First-principles data

| Compound | Space group | Case | Method | Remark | Result |
|---|---|---|---|---|---|
| β-Al1.25In0.25Ga0.5O3/β-(AlxGa1−x)2O3 (x = 0.375) heterojunction grown on β-Ga2O3(−201) | - | - | a dielectric-dependent hybrid with spin–orbit coupling | - | electron barrier from the first layer into the second -0.205 eV; computed first layer's gap 5.96 eV; computed second layer's gap 5.73 eV |
| Sc/3C-SiC(001) Schottky junction | - | - | r²SCAN with HSE06 band edges | this method failed its lab check | electron barrier 0.19 eV; hole barrier 2.04 eV |
| Fr3PuO4(OH)2·3H2O | C2/c | - | r²SCAN+U | - | nearest neighbours (O–H) 0.97 Å; nearest neighbours (Pu–O) 1.86 Å; nearest neighbours (Fr–O) 3.14 Å |
| Ca2RhCu | P2_1/m | - | r²SCAN | - | shear modulus 23.7 GPa; Young's modulus 60.8 GPa; Poisson ratio 0.28; density 4.50 g/cm³; hydrostatic bulk modulus 46.4 GPa; universal anisotropy index 0.28 |
| BaGa2O4 | Cmc2_1 | - | r²SCAN | - | electron Frohlich coupling 2.32; electron polaron binding 112 meV; electron polaron mass 0.59 m_e; mean longitudinal polar phonon 47 meV |
| CaCr2F10 | C2 | - | r²SCAN+U | - | magnetic moment 0.00 μB/atom |
| cubic BaSnO3 | Pm-3m | K on Ba's site | DD-RSH-CAM | further charges may be stable | zero phonon line (electron capture at charge 0) 2.39 eV; relaxation energy (electron capture at charge 0) 1.19 eV; mean phonon energy (electron capture at charge 0) 48 meV; lower bound on the Huang Rhys factor (electron capture at charge 0) 24.9; classical barrier to nonradiative capture (electron capture at charge 0) 0.31 eV; emission peak if radiative (electron capture at charge 0) 1.21 eV |
| W2Pd3Pt4 | C2/m | - | r²SCAN | - | mean Bader charge (W) 1.33 e; mean Bader charge (Pd) -0.18 e; mean Bader charge (Pt) -0.53 e |